{"formula": "Ni2CeP2(100) surface", "sg": "I4/mmm, #139", "case": "d_slab = 5.8 Å", "xc": "r2SCAN", "remark": "doubtful: the cells may be in different spin or electronic states, so their differences needn't come from the stated change", "density of states within about 0.2 eV of the Fermi level [states/eV per atom]": 1.279}
{"formula": "NpTl3S3", "sg": "P21/m, #11", "xc": "r2SCAN+rVV10", "electrons per atom (filled shells, Tl 6s)": 1.8, "band centre from the Fermi level (filled shells, Tl 6s) [eV]": -5.93, "electrons per atom (filled shells, Tl 6p)": 1.0, "electrons per atom (filled shells, Np 6d)": 2.0, "electrons per atom (filled shells, Np 5f)": 4.1, "band centre from the Fermi level (filled shells, Np 5f) [eV]": -1.09}
{"formula": "La3Rh", "sg": "Pnma", "xc": "r2SCAN", "field gradient Vzz (Rh) [×10²¹ V/m²]": 11.7, "field gradient's asymmetry (Rh)": 0.05}
{"formula": "GaFe4Ge3", "sg": "R3, #146", "xc": "r2SCAN", "states at the Fermi level [per eV per atom]": 0.45}
{"formula": "IrInSc2O8", "sg": "Cmmm, #65", "xc": "r2SCAN", "mean Bader basin volume (Sc) [Å³]": 8.5, "mean Bader basin volume (In) [Å³]": 12.0, "mean Bader basin volume (Ir) [Å³]": 10.0, "mean Bader basin volume (O) [Å³]": 13.2}
{"formula": "Cu2Au5(100) surface", "sg": "C2/c, #15", "case": "d_slab = 12.6 Å", "xc": "PBEsol", "work function [eV]": 4.89}
{"formula": "Al6CuAgNi2", "sg": "P3m1, #156", "xc": "PBEsol", "density of states within about 0.2 eV of the Fermi level [states/eV per atom]": 0.206}
{"formula": "InSiTe3", "sg": "P-31m, #162", "xc": "r2SCAN", "electronic permittivity": 11.02}
{"formula": "SnZn3K2P4", "sg": "Cm, #8", "xc": "r2SCAN", "mean Bader basin volume (K) [Å³]": 21.3, "mean Bader basin volume (Zn) [Å³]": 15.4, "mean Bader basin volume (Sn) [Å³]": 21.7, "mean Bader basin volume (P) [Å³]": 29.8}
{"formula": "CeCaAs2", "sg": "R-3m, #166", "xc": "r2SCAN+rVV10", "energy above hull [meV/atom]": 0.0, "cohesive energy [eV/atom]": 4.68, "density [g/cm³]": 5.22}
{"formula": "ordered In2Se2.5S0.5", "sg": "C2/m, #12", "xc": "r2SCAN+rVV10", "permittivity at 633 nm (ε1)": 11, "permittivity at 633 nm (ε2)": 2.8}
{"formula": "BiBa4Te2Br", "sg": "I4/mmm, #139", "xc": "PBEsol0", "theoretical smallest direct gap [eV]": 1.720}